First-principles data

Within r²SCAN, Si at infinite dilution in SrIn4 (I4/mmm) (remark: it replaces In) is found to have an enthalpy of dissolution per solute atom at saturation of 0.76 eV and a volume change of -9.7 Å³ per solute atom.